First-principles data

PBEsol+D3 gives BaSnF4 [P4/nmm] a unit-cell volume of 199.1 Å³, a number of atoms in the cell of 12 and a volume per atom of 16.59 Å³.

PET-OMAD-S+D3(BJ) (machine-learned potential) gives delafossite CuO₂Y [R-3m] a unit-cell volume (hexagonal axes, 12 atoms) of 177.0 Å³.

GGA-PBEsol gives the Ca-Cu compound CaCu₅ [F-43m] a unit-cell volume (Z = 4) of 333.6 Å³.

MACE-MPA-0 (machine-learned potential) gives the Hf-Cr-Fe-Al compound HfCrFeAl [F-43m] a unit-cell volume of 230.4 Å³, a number of formula units Z of 4 and a volume per atom of 14.40 Å³.

r2SCAN meta-GGA predicts that CsLaPbF6 [P321] has a unit-cell volume (Z = 2) of 310.0 Å³.

r2SCAN meta-GGA gives cadmium zinc tin oxide (CdZnSn₂O₆) [R-3] a unit-cell volume (hexagonal axes, 60 atoms) of 732.6 Å³ and a volume per atom of 12.21 Å³.

RPBE predicts that tungsten molybdenum oxide (WMoO₄) [Pnc2] has a unit-cell volume of 135.2 Å³ and a number of atoms in the cell of 12.

r2SCAN meta-GGA gives LaGeNO2 [Imma] a unit-cell volume of 231.4 Å³ and a number of formula units Z of 4.

r2SCAN+rVV10 predicts that rubidium calcium bromide (Rb₄CaBr₆) [R-3c] has a unit-cell volume (hexagonal axes, 66 atoms) of 2410 Å³ and a volume per atom of 36.51 Å³.

r2SCAN+rVV10 gives InAlNbTe5 [P-1] a unit-cell volume of 2119 Å³ and a number of formula units Z of 8.

GGA-PBEsol predicts that GeHf₂O₈Sn [Cmm2] has a unit-cell volume of 277.8 Å³, a number of formula units Z of 2 and a volume per atom of 11.58 Å³.

SevenNet-0 (machine-learned potential) predicts that strontium zirconium ruthenium oxide (Sr₂ZrRuO₆) [I4/m] has a unit-cell volume of 269.3 Å³ and a number of formula units Z of 2.

HSE06 hybrid DFT predicts that magnesium cadmium zinc selenide (Mg₂CdZnSe₄) [I-42m] has a unit-cell volume of 418.2 Å³, a number of atoms in the cell of 16 and a volume per atom of 26.14 Å³.

r2SCAN+D4 gives PtI2 [Pnnm] a unit-cell volume (Z = 2) of 214.7 Å³ and a volume per atom of 35.78 Å³.

r2SCAN meta-GGA predicts that ZrNiAuAl [P63mc] has a unit-cell volume of 131.4 Å³ and a number of atoms in the cell of 8.

r2SCAN+U gives AgMnF5 [C2/c] a unit-cell volume of 397.9 Å³, a number of formula units Z of 4 and a volume per atom of 14.21 Å³.